First-principles data

Crystal	Symmetry	Method	Double refraction for 589 nm light	Index of refraction at 589 nm	Calculated energy of the absorption threshold above the fundamental gap [eV]
monoclinic Ba3CaMoO7	P21/m	an independent-particle absorption spectrum (r2SCAN, shifted to HSE06's gap)	0.030	2.19	0.28